Computed values

[r2SCAN+rVV10] Pu2TlNa3Se6 (space group C2/m): largest magnetic moment from the spin density integrated over an atomic sphere = 4.27 μB
[r2SCAN] LaMn6Ge6 (space group Amm2): La-site Vzz = -0.87 ×10²¹ V/m², asymmetry parameter η of the La EFG tensor = 0.58, La quadrupolar coupling magnitude = 4.33 MHz, highest ν_NQR(La) = 0.895 MHz
[r2SCAN] Ho2Te4O11 (space group C2/c): upper limit of the phonon spectrum = 817 cm⁻¹, highest zone-centre LO frequency = 817 cm⁻¹, average phonon frequency ⟨ω⟩ = 329 cm⁻¹, Debye temperature from the mean lattice vibrational frequency = 632 K, largest gap in the phonon spectrum = 71 cm⁻¹, ZPE = 61.3 meV atom⁻¹
[r2SCAN] InPt2SrSb (space group P21/m) (remark: metallic, and in good metals electrons carry most of the heat): bulk-to-shear modulus ratio = 4.37, longitudinal acoustic velocity = 3.49 km s⁻¹, shear wave velocity = 1.46 km s⁻¹, average sound speed v_avg = 1.65 km s⁻¹, Debye characteristic temperature = 173 K, theoretical minimum κL = 0.44 W/m·K